First-principles data

formula & space group & theory & result \\
\hline
Gd₃ONS₂ & C2/m & r2SCAN meta-GGA & electron effective mass 1.20 m_e \\
Na₄PrEr₃S₈ & R3̄m & r2SCAN meta-GGA & electron mass (in the ab plane) 0.54 m_e; electron mass (along c) 0.83 m_e \\
Sc2MgInC & P4/mmm & r2SCAN meta-GGA & interband ε2 (0.5 eV) 25; interband ε2 (0.75 eV) 28; interband ε2 (1 eV) 15; interband ε2 (1.25 eV) 12; interband ε2 (1.5 eV) 13; interband ε2 (2 eV) 12 \\
GaAl₂C & R3̄m & DFT (PBEsol) & volume 15 Å³/atom \\